{"formula": "Au2CuSnTe4", "sg": "I-42m", "xc": "r2SCAN+SOC", "cell volume V [Å³]": 483.3, "number of atoms in the cell": 16}
{"formula": "fcc Cu", "xc": "PBE", "unit cell volume (4 atoms) [Å³]": 47.94, "volume per atom [Å³]": 11.98}
{"formula": "VRuSi", "sg": "Ima2", "xc": "r2SCAN", "volume of the unit cell (36 atoms) [Å³]": 483.8, "volume per atom [Å³]": 13.44}
{"formula": "CsCl-type YIn", "xc": "PET-OMAD-S (machine-learned potential)", "unit cell volume (2 atoms) [Å³]": 50.86, "volume per atom [Å³]": 25.43}